DFT results

With vdW-DF3-opt2, we obtain for post-perovskite IrCaO₃ a spin magnetic moment μ_S on the iridium atom of 0.27 μB.